Crystal; Space group; Functional; Result
Al3InN4; Cm; PBE; "unit cell volume 190.6 Å³; number of atoms in the cell 16; volume per atom 11.91 Å³"
Pb3Ta4O13; R3m, No. 160; r²SCAN; "unit cell volume (hexagonal axes) 889.2 Å³; number of atoms in the cell 60"
ordered Mg0.5Cd0.5CoF4; Cmmm, No. 65; r2SCAN+U; unit cell volume (24 atoms) 295.7 Å³
KNa13Ra7Ba14Hg7As14S14; P3, No. 143; r²SCAN; "unit cell volume (70 atoms) 2269 Å³; volume per atom 32.41 Å³"
ZrTiTe4; P-3m1; PBE+D3(BJ); "unit cell volume 159.0 Å³; number of atoms in the cell 6"
La2Pt4B; P21/m, No. 11; r²SCAN; unit cell volume (14 atoms) 284.1 Å³
AgCu2O4; Pnnm, No. 58; PBE; unit cell volume (14 atoms) 181.2 Å³
CaF2; Pnma; r²SCAN; "unit cell volume 148.0 Å³; number of atoms in the cell 12; volume per atom 12.34 Å³"
Ag2S2O5; Cm, No. 8; r2SCAN+rVV10; unit cell volume (Z = 4) 523.8 Å³
Sr2RuAuZn6; C2/m, No. 12; PBEsol; "unit cell volume 434.1 Å³; number of atoms in the cell 20"
Ca3AsClBr2; P4/mmm; r²SCAN; "unit cell volume 202.4 Å³; number of atoms in the cell 7"
W4Cr2Al3C3; C2/c, No. 15; r²SCAN; unit cell volume (48 atoms) 613.0 Å³